Simulation summary

[DFT (PBE)] BaFe9Ge2 in I41/amd (remark: another spin order may be lower): total spin moment per formula unit = 19.70 μB